DFT results

formula & space group & method & assured HSE06 electron DOS effective mass [m₀] \\
\hline
trigonal LiSiS & P-3m1 & a calculation of masses (PBEsol's bands fitted to HSE06's, without spin-orbit coupling) & 0.41 \\
cubic Li2S & - & a calculation of masses (PBEsol's bands fitted to HSE06's, without spin-orbit coupling) & 0.84 \\